Computed values

Crystal, Space group, Functional, Valence-band separation E_v1 − E_v2 [eV]
BiKRb2Br6, P21/c, r2SCAN+rVV10, 0.00
K3ClF6, P21/c, r2SCAN, 0.00
CsSi3As3, Pbam, r2SCAN+rVV10, 0.00
C8H15NO6, P21, r2SCAN+rVV10, 0.00
C4H10TeS2Br4, P1, r2SCAN+rVV10, 0.70
NbTaLi2O6, R3, r2SCAN, 0.00
PtNa2Te2, Cmc21, r2SCAN+rVV10, 0.04
Ag3Sb3O14P2, P21/c, r2SCAN, 0.00
SrIn2P2, R-3m, r2SCAN+rVV10, 1.06
PdC10N2H10Cl4, C2/m, r2SCAN+rVV10, 0.00
La(SO4)(OH), P21/c, r2SCAN, 0.00
KCdN3O6, R3, r2SCAN, 0.00
ThLi2Br6, P-31m, r2SCAN+rVV10, 0.01
C2H6N10, P-1, r2SCAN+rVV10, 0.12
BN, P-6m2, r2SCAN+rVV10, 0.12
GaAgSr2F8, C2/m, r2SCAN, 0.91
BaRuZnH6, P312, r2SCAN, 0.17
CaNb2O6, Pbcn, r2SCAN, 0.00
MoLaB4, Pbam, r2SCAN, 0.00
AlY3S6, Cmc21, r2SCAN, 0.00
Na2In2TeS6, C2/m, r2SCAN, 0.56
TaRb3Cl2F6, C2/m, r2SCAN, 0.03
NbBa5N5, Pbcm, r2SCAN, 0.00
SrBaNBr, R3m, r2SCAN+rVV10, 0.01
monoclinic SiP2O7, P21/c, r2SCAN, 0.00
Ta2Se9, C2/c, r2SCAN+rVV10, 0.02
MoTe2, P-6m2, r2SCAN+rVV10, 1.50
Mg2BaSb2, I4/mmm, r2SCAN+rVV10, 0.39
C2H5K2NO5S2, P21/c, r2SCAN+rVV10, 0.00
Ba3Pb2B3O9Br, C2221, r2SCAN, 0.26
NdAgCs2I6, P-3m1, r2SCAN+rVV10, 0.00
CeNCl, R-3m, r2SCAN+rVV10, 0.90